Simulation summary

SOGGA predicts that BaAgF6 (R-3m) has a unit cell volume (hexagonal axes) of 346.7 Å³ and a number of formula units Z of 3.

HSE06+D3 predicts that thionyl fluoride (SOF2) (P2_1) has a unit cell volume (8 atoms) of 135.3 Å³.

PBEsol gives SrPtO3 (Imma) a unit cell volume (Z = 4) of 247.2 Å³ and a volume per atom of 12.36 Å³.

PET-MAD (a learned potential that was trained on r²SCAN), at its own relaxed structure and not DFT's gives Zr5Pb3 (P63/mcm) a unit cell volume of 378.2 Å³ and a number of formula units Z of 2.

HSE06 gives BaSrSn2Ge2Sb2As2 (P42) a unit cell volume of 613.8 Å³, a number of formula units Z of 2 and a volume per atom of 30.69 Å³.

r²SCAN+D4 gives NSO3F3 (P1) a unit cell volume (8 atoms) of 110.2 Å³.

HSE06 predicts that InB3P4 (Cm) has a unit cell volume of 232.7 Å³ and a number of atoms in the cell of 16.

HSE12 gives InHgBi2P2 (Pm) a unit cell volume of 153.4 Å³ and a number of atoms in the cell of 6.

PBEsol+D3 predicts that Zn4SeSPo2 (I-4) has a unit cell volume of 403.9 Å³ and a number of atoms in the cell of 16.

HSE06 predicts that Zn2SnSiAs4 (I-42m) has a unit cell volume of 374.9 Å³, a number of formula units Z of 2 and a volume per atom of 23.43 Å³.

r2SCAN gives Ti2Ir2Al (I4/mmm) a unit cell volume (Z = 2) of 144.6 Å³.

r²SCAN+U predicts that Na4MgNiTi2O8 (P4/mmm) has a unit cell volume of 165.9 Å³ and a number of formula units Z of 1.

r2SCAN predicts that Ba2RhAuN (P4/mmm) has a unit cell volume (Z = 1) of 124.8 Å³.

PBE predicts that GeHf2C2Sn (P3m1) has a unit cell volume of 114.0 Å³ and a number of formula units Z of 1.

r²SCAN+U predicts that KCoO2 (P4/nmm) has a unit cell volume (8 atoms) of 114.2 Å³ and a volume per atom of 14.27 Å³.

r2SCAN gives Ba2Sc2Se5 (Cmc2_1) a unit cell volume (Z = 4) of 1029 Å³.